Computed values

Compound; Space group; Theory; Result
Ag2BeSnTe4; I-42m; r2SCAN+rVV10; "vibrational entropy (50 K) 72.8 J/(mol K); vibrational entropy (100 K) 156.8 J/(mol K); vibrational entropy (200 K) 270.4 J/(mol K); vibrational entropy (298 K) 344.0 J/(mol K); vibrational entropy (600 K) 479.2 J/(mol K); vibrational entropy (1000 K) 580.0 J/(mol K)"
LaPd2Cu; R-3m, #166; r²SCAN; "energy above hull 75 meV/atom; cohesive energy 4.60 eV/atom; states at Fermi level 0.44 per eV per atom; unenhanced Sommerfeld coefficient 4.12 mJ/(mol K²); density 8.67 g/cm³"
Mn2NiPd6; Fmmm, #69; r²SCAN; "energy above hull 34 meV/atom; cohesive energy 4.26 eV/atom; states at Fermi level 0.68 per eV per atom; unenhanced Sommerfeld coefficient 14.49 mJ/(mol K²); density 10.36 g/cm³"
ScRuPdAl; Pmmm, #47; r²SCAN; "energy above hull 35 meV/atom; cohesive energy 5.37 eV/atom; states at Fermi level 0.18 per eV per atom; unenhanced Sommerfeld coefficient 1.72 mJ/(mol K²); density 7.67 g/cm³"